Computed values

compound	symmetry	method	site-averaged Gd spin moment (incl. induced contributions) [μB]
TlGdBeF<sub>6</sub>	No. 11	r²SCAN	7